Simulation summary

Cl₃FrV [P6₃/mmc] by r²SCAN with spin–orbit coupling -> magnetic anisotropy constant -0.062 MJ/m³, magnetic anisotropy energy -0.054 meV per magnetic atom
BaCrCuSe₃ [Cmcm] by r²SCAN with spin–orbit coupling -> magnetic anisotropy constant 0.10 MJ/m³, magnetic hardness parameter 1.39, bound on the energy product 13 kJ/m³, spin magnetisation 0.26 T